Calculated properties

Calculations on Ti3Pt3GaGeSi in Cm with r2SCAN yield a mean atomic volume of 17.4 A^3/atom.
With r2SCAN, we obtain for MoPt₆Zn in P4/mmm, tetragonal a mean atomic volume of 15.0 A^3/atom.
Calculations on NaTl₂SbS₄ in Pmn2₁, orthorhombic with r²SCAN+rVV10 yield an average Bader charge of Na of 0.87 e, an average Bader charge of Tl of 0.60 e, an average Bader charge of Sb of 1.66 e and an average Bader charge of S of -0.93 e.
With r2SCAN, we obtain for Ho4IrIn in F-43m a volume-normalised absorption cross-section of a small spherical particle in water over 400–700 nm of 15 μm²/μm³ and a volume-normalised absorption cross-section of a small spherical particle in water over 700–1350 nm of 5.6 μm²/μm³.
With r2SCAN, we obtain for a neutral O vacancy in Gd3CuO6 in P-1 (site 2i at 0.49 0.74 0.98, O-rich) an unrelaxed formation energy E_f of 4.88 eV and a change in total magnetization of 2 Bohr magnetons.
Calculations on La on Ca's site in anhydrite (CaSO4) in Cmcm with HSE06 yield a transition level (+1/-1) above Ev of 5.39 eV, a transition level (+1/-1) below Ec of 2.70 eV, a transition level (-1/-3) above Ev of 6.22 eV and a transition level (-1/-3) below Ec of 1.88 eV.
With r²SCAN+U+rVV10 shifted to the HSE06 gap, we obtain for C₁₂H₁₈MnO₁₄S₂ in P-1, triclinic a refractive index n (λ → ∞) of 1.73, a clamped-ion dielectric permittivity ε(∞) of 2.98, a RI at 589 nm of 1.77, a birefringence Δn at long wavelengths of 0.391, a birefringence at 589 nm of 0.436 and an Abbe number of 22.
Calculations on Nb₃TeI₇ in R3m, rhombohedral with HSE06 yield a calculated electronic band gap of 1.23 eV.
Calculations on MgIrAl in P-62m, hexagonal with r2SCAN yield a formation energy per atom of -0.61 eV atom⁻¹.
With r²SCAN+U, we obtain for a random alloy of GdNi0.5Fe0.5O3 in Pnma a mean atomic volume of 11.2 A^3/atom.
With PET-MAD-S 1.6 (machine-learned potential), we obtain for Li₂AgCl₃ in Immm, orthorhombic a lowest optical phonon frequency at Γ (imaginary shown as negative) of -95.38 cm^-1.
Calculations on hole transport in hexagonal Y₂O₃ in P-3m1, trigonal with HSE06+SOC yield a peak τ-scaled power factor σS²/τ at 300 K of 13 ×10¹⁰ W/(m K² s), a peak τ-scaled power factor σS²/τ at 600 K of 38 ×10¹⁰ W/(m K² s) and a peak τ-scaled power factor σS²/τ at 900 K of 60 ×10¹⁰ W/(m K² s).
With r2SCAN, we obtain for ordered Mg₀.₇₅Zn₀.₂₅Te in P-43m, cubic an ion-clamped dielectric constant (r²SCAN) of 5.57.
With r2SCAN, we obtain for CaLaAuIn in F-43m, cubic a Re(ε) at 633 nm of -5.9 and an imaginary dielectric function ε2(633 nm) of 19.
Calculations on Ti₅Mn₄Ru in P4/mmm, tetragonal with r2SCAN (remark: metallic, and in good metals electrons carry most of the heat) yield a bulk/shear modulus ratio of 1.21, a longitudinal wave velocity of 5.18 km/s, a transverse speed of sound of 3.25 km/s, an average speed of sound of 3.58 km/s, a Debye characteristic temperature of 442 K and a lower limit of lattice thermal conductivity of 1.1 W/m-K.
Calculations on MnIn₂Cr₂S₆ in C2/m, monoclinic with r2SCAN yield a Cr 3d-band center vs. EF (occupied states) of -2.96 eV, a sulfur 3p occupation number per atom of 4.8 and a S 3p-band center vs. EF (occupied states) of -4.19 eV.
Calculations on SrBi2O(BO3)2 in P63/m with r²SCAN+rVV10 yield a mean Sr Bader volume of 15.7 Å^3, a mean Bi Bader volume of 18.0 Å^3, a mean B Bader volume of 1.6 Å^3 and a mean O Bader volume of 14.1 Å^3.
With r²SCAN+rVV10, we obtain for the 99Ru Mössbauer parameters of Fe₂RuI₈ in C2/m, monoclinic a Ru Mössbauer shift δ (w.r.t. Ru metal) of -0.84 mm/s, a Ru quadrupole coupling constant of -0.43 mm/s, a Ru-site Vzz of -5.52 ×10²¹ V/m² and an EFG asymmetry (Ru) of 0.61.
Calculations on Na₂MgBr₄ in Cmmm, orthorhombic with HSE06 yield a calculated electronic band gap of 5.48 eV.
With r²SCAN+rVV10, we obtain for Pnma GdGaO₃ (001) with a Fm-3m TaN (100) overlayer (remark: this method failed a lab check: work of separation) an ideal work of separation (W_sep) of 2.35 J m⁻².
With r²SCAN with HSE06 band edges, we obtain for BeCdGe₂P₄ in I-4, tetragonal a p-type pinning level above the valence band edge of 0.27 eV and a depth of the n-type pinning level below EC of 0.16 eV.
Calculations on Pd₂OF₂ in I4₁/amd, tetragonal with r²SCAN+SOC (remark: The undoped crystal's own electrons and holes change the coefficient by 10 μV/K or more up to 10¹⁹ per cm³ at 900 K, and the second set's often at heavier doping and lower temperature too. Those values, of which some even have their sign reversed, hang on the gap, and on giving electrons and holes the same relaxation time. r2SCAN usually makes a gap too narrow. HSE06 gives these bands a gap of 2.87 eV; The holes are so heavy that they may hop rather than move in bands, which the calculation assumes) yield a ratio of electrical conductivity to relaxation time at 600 K without doping of 0.00023 ×10¹⁸ per Ω m s and a ratio of electrical conductivity to relaxation time at 900 K without doping of 0.017 ×10¹⁸ per Ω m s.
Calculations on Zr(SeO₃)₂ in R-3, rhombohedral with r2SCAN yield an ion-clamped dielectric constant (r²SCAN) of 3.39.
With r2SCAN, we obtain for Ti₃Cu₅ in Fmmm, orthorhombic a distance between nearest copper atoms of 2.57 Å and a distance between the nearest titanium and copper atoms of 2.57 Å.